Computed values

Within GGA-PBEsol, orthorhombic Ag2SO4 in Fddd is found to have a cell volume V of 754.6 Å³ and a number of atoms in the cell of 56.

Mg₇Ni₂O₁₀ in P4/mmm, No. 123 was studied in r²SCAN, where its cell volume (19 atoms) equals 178.4 Å³.

La₃O₄Br in Cmcm, No. 63 was studied in r2SCAN+rVV10, where its cell volume V (32 atoms) equals 658.9 Å³.

Within r²SCAN, BaSrHgGe in F-43m, No. 216 is found to have a unit cell volume (Z = 4) of 514.1 Å³.

Within optB88-vdW, CaCuP in P6₃/mmc, No. 194 is found to have a cell volume V of 111.9 Å³, a number of atoms in the cell of 6 and a volume per atom of 18.64 Å³.

Within GGA-PBEsol, NaCuO in I4/mmm, No. 139 is found to have a unit cell volume of 357.5 Å³ and a number of formula units Z of 8.

Ag₃AlP₂ in P2₁, No. 4 was studied in r2SCAN+rVV10, where its cell volume equals 896.6 Å³ and its number of formula units Z equals 8.

Within GGA-PBEsol, Ba₂Ca₂As₂O in I4/mmm, No. 139 is found to have a unit-cell volume (Z = 2) of 365.0 Å³ and a volume per atom of 26.07 Å³.

Zr₄CrC₂N₃ in I4/mmm, No. 139 was studied in GGA-PBEsol, where its unit cell volume (20 atoms) equals 233.8 Å³.

CuSn in P6/mmm, No. 191 was studied in r²SCAN, where its conventional cell volume equals 114.9 Å³, its number of formula units Z equals 3 and its volume per atom equals 19.15 Å³.

Within r2SCAN+rVV10, PbIn₄Te₃ in I4/mcm, No. 140 is found to have a unit cell volume of 977.0 Å³, a number of formula units Z of 4 and a volume per atom of 30.53 Å³.

Sr₄Te₂BrCl₃ in Cm, No. 8 was studied in rVV10, where its volume of the unit cell equals 660.1 Å³ and its number of atoms in the cell equals 20.